Q: What does r2SCAN give for tetragonal TlLa$_{2}$MnS$_{5}$ in I4/mcm?
A: The volume of the unit cell is 889.6 Å³ and the number of formula units Z is 4.

Task: estimate the PBEsol result for rhombohedral PbHgSSe in R3m.
Answer: conventional cell volume (hexagonal axes) 374.8 Å³, number of atoms in the cell 12 and volume per atom 31.24 Å³

Q: What does PBE+D3(BJ) give for monoclinic ordered YBiSe$_{1.5}$Te$_{1.5}$ in Cm?
A: The unit cell volume (20 atoms) is 608.1 Å³ and the volume per atom is 30.41 Å³.

Task: estimate the HSE06 result for Hg2SnSe4 in Pmn21.
Answer: unit-cell volume 420.0 Å³ and number of formula units Z 2

Task: estimate the PBEsol result for hexagonal Y$_{3}$NiIn$_{2}$Al$_{3}$ in P$\bar{6}$2m.
Answer: unit cell volume 187.4 Å³ and number of formula units Z 1

Task: estimate the PBE result for CuCo in P3m1.
Answer: unit cell volume 45.72 Å³ and number of formula units Z 2

Q: What does r2SCAN give for HfNi6Ge4 in P-6m2?
A: The unit cell volume (Z = 1) is 142.6 Å³.

Q: What does HSEsol give for tetragonal NaMgSb in P4/nmm?
A: The cell volume is 162.1 Å³ and the number of formula units Z is 2.

Task: estimate the PBE result for hexagonal Mn$_{3}$Ge in P6$_{3}$/mmc.
Answer: conventional cell volume 96.33 Å³, number of formula units Z 2 and volume per atom 12.04 Å³

Task: estimate the PBEsol result for tetragonal TaSbS$_{5}$ in I4mm.
Answer: volume of the unit cell (14 atoms) 461.8 Å³ and volume per atom 32.99 Å³

Task: estimate the PBEsol result for cubic Na$_{2}$LiNiH$_{6}$ in Fm$\bar{3}$m.
Answer: cell volume V (40 atoms) 351.6 Å³

Task: estimate the r2SCAN result for tetragonal CsBa$_{2}$Ga$_{2}$F$_{11}$ in I4/mmm.
Answer: cell volume V 546.9 Å³ and number of formula units Z 2

Task: estimate the PBE result for trigonal La$_{2}$AlLuO$_{6}$ in P3m1.
Answer: unit-cell volume (Z = 1) 142.1 Å³

Task: estimate the PBEsol result for orthorhombic Pb$_{2}$GeSn in Pmm2.
Answer: volume of the unit cell 278.2 Å³ and number of formula units Z 2

Q: What does PBEsol give for rhombohedral MgZnO$_{2}$ in R$\bar{3}$m?
A: The unit-cell volume (hexagonal axes) is 229.1 Å³, the number of formula units Z is 6 and the volume per atom is 9.546 Å³.

Task: estimate the PBE result for Ag4In7Sb in R3m.
Answer: cell volume (hexagonal axes) 921.8 Å³ and number of formula units Z 3